SevenNet-l3i5+D3(BJ) (machine-learned potential) predicts that ZnGeO3 (space group Pnma) has a cell volume of 190.6 Å³, a number of atoms in the cell of 20 and a volume per atom of 9.529 Å³.

PBEsol gives CaMgSc₄In₆ (space group C2/m) a cell volume (24 atoms) of 542.2 Å³.

r2SCAN predicts that Co₃Ir (space group Pmm2) has a cell volume of 47.20 Å³ and a number of atoms in the cell of 4.

r2SCAN+rVV10 predicts that Rb₂CuScCl₆ (space group Fm3̄m) has a cell volume of 987.2 Å³ and a number of atoms in the cell of 40.

r2SCAN+rVV10 predicts that CrSnO₂ (space group P6₃/mmc) has a cell volume (Z = 2) of 105.0 Å³ and a volume per atom of 13.13 Å³.

HSE06 predicts that Ti3NbCN3 (space group P4mm) has a cell volume of 78.35 Å³, a number of atoms in the cell of 8 and a volume per atom of 9.794 Å³.

r2SCAN predicts that Pb₂HfO₄ (space group I4/mmm) has a cell volume (14 atoms) of 215.8 Å³.

PET-OMat-S+D3(BJ) (machine-learned potential) predicts that InGaSbAlAs₄ (space group I4̄) has a cell volume (16 atoms) of 428.5 Å³.